Ca5Sn2S8 (calcium tin sulfide) (No. 71) by r²SCAN → volume of the conventional unit cell 740.1 Å³, number of formula units Z 2
zinc-blende CdSe (F-43m) by GGA-PBE → unit cell volume 235.2 Å³, number of atoms in the cell 8
Ta2O5 (tantalum oxide) (No. 65) by PET-OMAD-S (machine-learned potential) → cell volume V 192.9 Å³, number of formula units Z 2
TlPS3 (Immm) by r²SCAN → conventional cell volume 511.8 Å³, number of atoms in the cell 20, volume per atom 25.59 Å³
K2AgVSe4 (Fddd) by r²SCAN+rVV10 → volume of the conventional unit cell 1792 Å³, number of atoms in the cell 64
ZrPdSi2 (Pmn21) by GGA-PBE → unit cell volume (8 atoms) 127.2 Å³, volume per atom 15.90 Å³
Na2ZnCr2O6 (sodium zinc chromium oxide) (No. 43) by PBE+U → unit cell volume (88 atoms) 1306 Å³
AuCuRb2Cl2Br4 (No. 139) by r²SCAN → conventional cell volume 601.6 Å³, number of atoms in the cell 20
CsPH2 (Cmcm) by r²SCAN → unit cell volume (16 atoms) 360.3 Å³, volume per atom 22.52 Å³
Mg5TeSe3S (R3m) by HSE06+D3 → cell volume V (hexagonal axes) 594.3 Å³, number of formula units Z 3
Kr (No. 194) by r²SCAN+D4 → conventional cell volume 93.99 Å³, number of atoms in the cell 2, volume per atom 47.00 Å³
PbZnBiI (P-6m2) by DFT-LDA → cell volume 250.9 Å³, number of formula units Z 2
HfZr2Ta3N6 (Pmm2) by GGA-PBE → unit cell volume 136.2 Å³, number of atoms in the cell 12, volume per atom 11.35 Å³
rock-salt TaC by GGA-PBEsol → cell volume (8 atoms) 87.52 Å³
1T-TiSe2 (P-3m1) by DFT-LDA → unit cell volume (3 atoms) 59.18 Å³
SiO2 (No. 71) by r²SCAN → conventional cell volume (36 atoms) 802.4 Å³
Pt8Ge3Si (No. 25) by r²SCAN → cell volume 187.4 Å³, number of formula units Z 1, volume per atom 15.61 Å³
RbCsH2S2 (No. 6) by PET-OMat-S (machine-learned potential) → unit-cell volume (6 atoms) 181.5 Å³
Li2O (Pn-3m) by PET-OMat-S (machine-learned potential) → unit cell volume 72.96 Å³, number of atoms in the cell 6
Zn2CdHgSe4 (P-42m) by DFT-LDA → unit cell volume (8 atoms) 194.5 Å³, volume per atom 24.31 Å³
GaCrMo2O8 (Cm) by r²SCAN+U → unit cell volume 294.2 Å³, number of formula units Z 2, volume per atom 12.26 Å³
CuAg2AsSe4 (No. 5) by GGA-PBEsol → conventional cell volume 379.1 Å³, number of atoms in the cell 16, volume per atom 23.69 Å³
Mg2NiIr (Fm-3m) by r²SCAN → volume of the unit cell (16 atoms) 227.2 Å³
In2GaBN4 (Pm) by LAK → volume of the conventional unit cell (8 atoms) 97.34 Å³
ordered Si0.5Ge0.125Sn0.375 (No. 38) by HSE → unit-cell volume 407.7 Å³, number of atoms in the cell 16, volume per atom 25.48 Å³
Ba-Pt-Mg compound BaPt4Mg (No. 216) by GGA-PBEsol → conventional cell volume (Z = 4) 453.4 Å³, volume per atom 18.89 Å³
Sr-Ca-La-Hg compound SrCa4La2Hg (No. 123) by r²SCAN → cell volume V (8 atoms) 325.3 Å³, volume per atom 40.66 Å³
V-W-Sn compound V2W3Sn (No. 65) by PET-OMat-S (machine-learned potential) → unit-cell volume (Z = 2) 191.2 Å³
AlN (aluminum nitride) (No. 216) by optB86b-vdW → unit cell volume 84.57 Å³, number of formula units Z 4
Ba-Li compound BaLi2 (No. 191) by GGA-PBEsol → volume of the conventional unit cell (Z = 1) 109.0 Å³
CaAsF (No. 63) by GGA-PBEsol → unit-cell volume (12 atoms) 213.8 Å³, volume per atom 17.82 Å³
IrLiSSe (No. 160) by MACE-MPA-0 (machine-learned potential) → unit-cell volume (hexagonal axes, 12 atoms) 261.3 Å³